Computed values

Q: What does PET-OMAD-S (machine-learned potential) give for ordered In₀.₅Al₀.₅N in No. 156?
A: The ΔH_f is -0.65 eV per atom.

Q: What does r²SCAN give for Ag₃PS₄ (silver tetrathiophosphate) in No. 31?
A: The ΔH_f is -0.27 eV per atom.

Task: estimate the r2SCAN+rVV10 result for RbRuBrF₅ in No. 2.
Answer: ΔH_f -2.10 eV per atom

Task: estimate the r²SCAN result for ZrTi₂N in No. 20.
Answer: ΔH_f -1.07 eV per atom

Task: estimate the r²SCAN result for Sn₂PS in No. 166.
Answer: ΔH_f -0.17 eV per atom

Q: What does PBEsol give for AuCoSn₂ in No. 156?
A: The ΔH_f is -0.17 eV per atom.

Q: What does r²SCAN give for Au₂PbPSb in No. 38 (remark: doubtful: it includes the strain energy of another functional's geometry)?
A: The ΔH_f is 0.00 eV per atom.

Task: estimate the r²SCAN result for VMo₂P₃ in No. 189.
Answer: ΔH_f -0.77 eV per atom

Q: What does r²SCAN give for Rb₂ZnSiTe₄ in No. 121?
A: The ΔH_f is -0.75 eV per atom.

Q: What does r2SCAN+rVV10 give for Na₂PtC₂ in No. 164?
A: The ΔH_f is -0.09 eV per atom.

Task: estimate the r²SCAN result for KYPb in No. 62.
Answer: ΔH_f -0.42 eV per atom

Q: What does r2SCAN+rVV10 give for KSbTe₂ in No. 194?
A: The ΔH_f is -0.60 eV per atom.

Task: estimate the r²SCAN result for Na₂ZrTeO₆ in No. 148.
Answer: ΔH_f -2.24 eV per atom

Task: estimate the r2SCAN+rVV10 result for BaSbF in No. 62.
Answer: ΔH_f -2.49 eV per atom

Task: estimate the r2SCAN+SOC result for Re₃Ga in No. 223.
Answer: ΔH_f 0.27 eV per atom

Q: What does SevenNet-0 (machine-learned potential) give for L12 LuAl₃ in No. 221?
A: The ΔH_f is -0.42 eV per atom.

Q: What does r²SCAN give for Sc₂RhSi₂ in No. 15?
A: The ΔH_f is -0.99 eV per atom.

Q: What does r²SCAN give for barytocalcite Ba₀.₅Ca₀.₅CO₃?
A: The ΔH_f is -2.44 eV per atom.

Task: estimate the r²SCAN result for Zn₆Ge₃Se₅S₇ in No. 8.
Answer: ΔH_f -0.67 eV per atom

When NaO4I (I41/a) is measured, the formation enthalpy is -429.3 kJ/mol (298.15 K).
Task: estimate the MACE-MPA-0 (machine-learned potential) result for scheelite-type NaO₄I in No. 88.
Answer: ΔH_f -0.84 eV per atom

Q: What does r2SCAN+rVV10 give for AuPO₄ (gold(III) phosphate) in No. 15?
A: The ΔH_f is -1.45 eV per atom.

Measurements on FeCl3 (R-3) find a formation enthalpy of -96.4 kcal/mol (291 K).
Task: estimate the r2SCAN+U result for FeCl₃ (iron(III) chloride) in No. 70.
Answer: ΔH_f -1.04 eV per atom

Experimentally, LiHS (phase not stated) has a formation enthalpy of -60.1 kcal/mol (298 K).
Q: What does r²SCAN give for LiHS (lithium hydrogen sulfide) in No. 40?
A: The ΔH_f is -0.87 eV per atom.

Q: What does r²SCAN give for Rh₂In₂Sn in No. 156?
A: The ΔH_f is -0.47 eV per atom.

Task: estimate the r²SCAN result for EuYbPCl in No. 166.
Answer: ΔH_f -1.92 eV per atom

Q: What does r²SCAN give for CsY₂CuTe₄ in No. 63?
A: The ΔH_f is -1.37 eV per atom.

Q: What does RPBE give for TaVN in No. 156?
A: The ΔH_f is -0.73 eV per atom.

Task: estimate the r²SCAN result for EuClF (europium fluorochloride) in No. 189.
Answer: ΔH_f -3.39 eV per atom

Q: What does PBEsol give for ScMgPtIn in No. 216?
A: The ΔH_f is -0.68 eV per atom.

Task: estimate the r²SCAN result for CsGdPt₄Ga₂ in No. 187.
Answer: ΔH_f -0.73 eV per atom

Q: What does r²SCAN give for ZnSnS₂ in No. 61?
A: The ΔH_f is -0.69 eV per atom.

Q: What does r²SCAN give for PtCu₂ in No. 139?
A: The ΔH_f is -0.13 eV per atom.